First-principles data

TiAgGa in Amm2 | DFT-LDA | cell volume V (6 atoms): 93.44 Å³ | volume per atom: 15.57 Å³
SnHf2SiO8 in Pmmm | DFT (PBEsol) | cell volume V: 271.2 Å³ | number of formula units Z: 2